Calculated properties

| Compound | Symmetry | Method | E above hull [meV atom⁻¹] | Energy of cohesion [eV atom⁻¹] | DOS at E_F [per eV per atom] | γ_band [mJ/(mol K²)] | Theoretical density [g/cm^3] | SOC-corrected formation energy [eV atom⁻¹] |
|---|---|---|---|---|---|---|---|---|
| Sr₂GaSnBi | Pmmn, no. 59 | r²SCAN+rVV10 | 67 | 3.33 | 0.20 | 2.30 | 5.78 | -0.736 |